DFT results

- amorphous 82Al2O3–18Y2O3 (mol%): r2SCAN+rVV10 (remark: a learned potential made the glass; this method failed its lab check; its conductivities tend to be low) harmonic (Allen-Feldman) thermal conductivity at 100 K 0.493 W/(m K), harmonic (Allen-Feldman) thermal conductivity at 150 K 0.762 W/(m K), harmonic (Allen-Feldman) thermal conductivity at 200 K 0.968 W/(m K), harmonic (Allen-Feldman) thermal conductivity at 250 K 1.12 W/(m K), harmonic (Allen-Feldman) thermal conductivity at 400 K 1.37 W/(m K), harmonic (Allen-Feldman) thermal conductivity at 500 K 1.46 W/(m K)